We ran DFT-r2SCAN on the O 1s core level of byströmite (magnesium antimonate) (reference: IrO2, in space group 136) and found that its BE relative to the VBM is 528.84 eV, its shift in binding energy is -1.16 eV, its initial-state core-level shift is -3.02 eV and its screening correction to the initial-state core-level shift is 1.86 eV.
When the S 2p core level of ZnAlAsS [R3m] (reference: 2H-TaS2, in space group 194) is calculated with DFT-r2SCAN, the BE relative to the VBM is 161.76 eV, the shift in binding energy is 0.95 eV, the initial-state core-level shift is 0.30 eV and the screening correction to the initial-state core-level shift is 0.65 eV.
We ran DFT-HSE06 on the P 2p3/2 core level of wurtzite gallium phosphide and found that its BE relative to the VBM is 128.12 eV.
We ran DFT-r2SCAN on the O 1s core level of hafnium titanium oxide (HfTi3O8) [P-1] (reference: IrO2, in space group 136) and found that its BE relative to the VBM is 527.85 eV, its shift in binding energy is -2.15 eV, its initial-state core-level shift is -3.25 eV and its screening correction to the initial-state core-level shift is 1.10 eV.